Simulation summary

[r2SCANh+SOC] chalcopyrite AlAgS2: cell volume = 339.2 Å³, number of atoms in the cell = 16
[HSE06+D3] lithiophilite (MnLiPO4) (remark: D3 may have made this false): unit cell volume (Z = 4) = 294.3 Å³
[GGA-PBEsol] Cu4AgHf (space group F-43m): conventional cell volume = 323.4 Å³, number of atoms in the cell = 24, volume per atom = 13.48 Å³
[r2SCAN+rVV10] Ga4InSb5 (space group I-4): volume of the conventional unit cell = 591.6 Å³, number of formula units Z = 2
[r2SCAN+D3] La3BiO4Cl4 (space group P4mm): unit cell volume (12 atoms) = 229.7 Å³
[GGA-PBEsol] Ga2FeTi6 (space group P-62m): unit cell volume = 138.7 Å³, number of formula units Z = 1
[PET-OMAD-S (machine-learned potential)] CsBiS2 (space group R3m): unit cell volume (hexagonal axes) = 355.2 Å³, number of atoms in the cell = 12, volume per atom = 29.60 Å³
[r²SCAN] In2Nb7C6 (space group P-3m1): conventional cell volume = 199.7 Å³, number of atoms in the cell = 15
[r²SCAN] Zr2MnCo4SnSb2 (space group P3m1): conventional cell volume = 165.9 Å³, number of formula units Z = 1
[GGA-PBE] Ga2BaAs2 (space group R-3m): unit cell volume (hexagonal axes) = 402.1 Å³, number of atoms in the cell = 15, volume per atom = 26.81 Å³
[r²SCAN] IrCu2Li2O6 (space group C2/m): unit-cell volume = 225.9 Å³, number of formula units Z = 2
[PET-OMAD-S+D3(BJ) (machine-learned potential)] Lu2SrO4 (space group Cmcm): volume of the unit cell (28 atoms) = 381.1 Å³
[r²SCAN] SnIn3 (space group Pm-3m): unit-cell volume (4 atoms) = 106.2 Å³, volume per atom = 26.54 Å³
[r²SCAN] ordered Ta0.25Nb0.75 (space group Fm-3m): conventional cell volume (16 atoms) = 288.6 Å³, volume per atom = 18.04 Å³
[r²SCAN] RuCuAl2 (space group P4/mmm): unit cell volume (4 atoms) = 52.48 Å³
[r²SCAN] RhCo3As4 (space group Pm): volume of the conventional unit cell = 110.2 Å³, number of atoms in the cell = 8
[GGA-PBE] Pd2PtWSi4 (space group Pm): volume of the conventional unit cell = 121.0 Å³, number of atoms in the cell = 8, volume per atom = 15.12 Å³
[r²SCAN] Co3MnGe2 (space group P-3m1): cell volume V (12 atoms) = 140.9 Å³
[SOGGA11] RuPd5GeSi2 (space group Amm2): volume of the conventional unit cell (18 atoms) = 271.5 Å³
[GGA-PBE] V2CsSe4 (space group P-1): cell volume (Z = 2) = 383.7 Å³
[PET-OMAD-S (machine-learned potential)] AuRb2Cl (space group Cmcm): cell volume (16 atoms) = 568.2 Å³
[MACE-MPA-0+D3(BJ) (machine-learned potential)] RbZn4P2As (space group P4/mmm): cell volume = 168.3 Å³, number of formula units Z = 1
[GGA-PBEsol] Ga2CuRh4Mn (space group P4/mmm): unit cell volume (Z = 1) = 104.8 Å³
[SevenNet-l3i5 (machine-learned potential)] ZnHfO3 (space group R32): unit cell volume (hexagonal axes) = 359.8 Å³, number of atoms in the cell = 30